r²SCAN gives interstitially incorporated Na at the SiO2/Si(001) boundary, abrupt interface structure (incorporated dose: 0.42x10^14 at/cm2) (remark: includes band bending; an idealized interface; this method failed its lab check) a potential step from the dopant (rise of SiO2's bands against Si's) of -0.93 eV.